Simulation summary

compound  space group  case  functional  remark  result
potarite (PdHg)  P4/mmm, No. 123  +4.5% shear strain between [100] and [001]  LDA  -  calculated band gap 0.00 eV
Mg14CoVO16  P4/mmm, No. 123  -  r²SCAN+U shifted to the HSE06 gap  -  refractive index extrapolated to infinite wavelength 1.74; ε_inf 3.02; n(589 nm) 1.76; Δn (long-wavelength limit) 0.014; birefringence at a wavelength of 589 nm 0.011; photon energy hν at the 1 per micron onset of direct absorption 2.52 eV
B2AsP  I-42d  -  HSE06 with spin–orbit coupling  -  electrical conductivity per relaxation time σ/τ of the undoped material at 900 K 0.00013 ×10¹⁸ per Ω m s
BaIrAgGe  P4/nmm, No. 129  -  r²SCAN  -  formation energy -0.48 eV per atom
BaAg2SnTe4  I222, No. 23  119Sn Mössbauer spectrum  r²SCAN+rVV10  -  isomer shift (IS) at the Sn site relative to CaSnO3 or SnO2 1.88 mm/s; Sn quadrupole splitting -0.12 mm/s; Sn-site Vzz 1.35 ×10²¹ V/m²
C6H4Cl2CuN2S  P2_1/m, No. 11  -  r²SCAN+rVV10  -  Cl-site Vzz 12.3 ×10²¹ V/m²; (Vxx − Vyy)/Vzz at the Cl site 0.46; magnitude of e²qQ/h at the Cl site 24.3 MHz; highest NQR transition frequency for Cl 12.6 MHz
CrB4  Immm, No. 71  -  r²SCAN  metallic, and in good metals electrons carry most of the heat  B/G ratio 1.05; longitudinal acoustic velocity 12.3 km/s; transverse sound velocity 7.98 km/s; mean sound velocity vm 8.75 km/s; Debye temperature TD 1340 K; minimum lattice thermal conductivity 4.2 W/m-K
ScInO3  R-3, No. 148  -  HSE  -  κL along the highest-κL direction (BTE, HSE06, 300 K) 11.08 W/m-K; relative increase in HSE06 κph at T = 300 K with all elements monoisotopic 0.06 %
Na2Hf(OH)6  R-3  -  r²SCAN and r²SCAN+rVV10  has imaginary modes  ε_inf 2.60; index of refraction 1.61; n_max − n_min 0.020; optical reflectivity at photon energies below Eg 0.055; high-frequency polarizability α∞ 11.7 Å³ per formula unit; highest polar longitudinal optical phonon frequency 3802 cm-1
Li4TcH6  C2/c, No. 15  -  r²SCAN  -  average electron effective mass 3.00 m_e
Hf2TiPt9  P-3m1  -  HSE  -  formation energy -1.17 eV per atom
R-3 ZnSnF6(01-12) with a P4/mmm Ca3BN3(110) overlayer  -  -  r²SCAN+rVV10  -  ideal work of separation (W_sep) 0.645 J m⁻²; smallest cross-interface atomic separation 2.25 Å; dipole-induced potential shift at the interface -2.97 eV
(111)-oriented La12Ni6Pb surface  Im-3, No. 204  no spin  r²SCAN  -  vacuum work function 2.85 eV
InPSTe2  Imm2, No. 44  at 2 GPa  r²SCAN  -  a-axis lattice constant 3.906 Å; lattice constant b 5.739 Å; lattice parameter c 22.67 Å; density 5.661 g/cc; ⟨dNN⟩ 2.694 Å; smallest first-neighbour distance of sulfur 2.632 Å
Mn4CoGaN2  P-6m2, No. 187  -  r²SCAN  -  number of 4p electrons per gallium atom in filled states 2.4; mean energy of the filled gallium 4p states measured from the Fermi level -4.10 eV; number of 2p electrons per nitrogen atom in filled states 4.3; mean energy of the filled nitrogen 2p states measured from the Fermi level -5.73 eV
I-42d CuPN2(100) with a P6/mmm VB2(10-11) overlayer  -  -  r²SCAN+rVV10  this method failed a lab check: work of separation  ideal work of separation (W_sep) 1.83 J m⁻²
Sr2Hf3O8  C2/m, No. 12  at 300 K  r²SCAN  -  κL along a in a single 100 nm grain 2.9 W/m-K; lattice thermal conductivity along the b axis within a single 100 nm grain 4.3 W/m-K; lattice contribution to the thermal conductivity along c within one grain of size 100 nm 4.8 W/m-K
EuGe2-type CaSi2  P-3m1, No. 164  -  r²SCAN  -  stiffness coefficient c11 149 GPa; stiffness coefficient c12 57.7 GPa; stiffness coefficient c13 33.6 GPa; stiffness coefficient c33 77.8 GPa; stiffness coefficient c44 44.1 GPa; stiffness coefficient c14 -21.4 GPa
K2SnSe3  P-1, No. 2  at 300 K  r²SCAN+rVV10  -  size of cubic forces relative to harmonic forces in per cent for classical thermal motion 23; % of heat-carrying phonon scattering from 4ph processes 14; tunnelling contribution as a percentage of thermal conductivity 19
Zr2CBi2  R-3m  -  r²SCAN+rVV10  -  unscreened free-electron (Drude) plasma energy 5.39 eV; minimum unscreened ħω_p over polarizations 1.52 eV; lowest plasmon energy ħω_pl 16.31 eV; plasmonic figure of merit −ε′/ε″ at 633 nm 0.11; solar absorptivity of the opaque material 42 %; daylight transmission at 10 nm thickness 23 %
LuPaO4  P4/mmm  -  HSE  -  calculated minimum vertical gap between the valence and conduction bands 4.21 eV
Rb2TeF7  C2/c, No. 15  -  r²SCAN shifted to the HSE06 gap  -  refractive index (589 nm, 6° from c) 1.37; refractive index n for 589 nm light polarised nearly normal to the b–c plane 1.49; refractive index for 589 nm light polarised parallel to the b-axis 1.51
Ti3NiZn2  P4mm, No. 99  -  r²SCAN  -  plasma frequency ωp 2.27 eV; rms Fermi velocity ⟨v_F²⟩^(1/2) 2.30 ×10⁵ m/s; ρλ 23.5 ×10⁻¹⁶ Ω m²; minimum plasma frequency 1.08 eV; highest plasma frequency ωp in any direction 2.67 eV; product of resistivity and electron mean free path along the most favourable axis 17.3 ×10⁻¹⁶ Ω m²
MoRu3  Pmm2, No. 25  -  PET-OMAD-S (machine-learned potential)  -  mean atomic volume 13.8 Å3/atom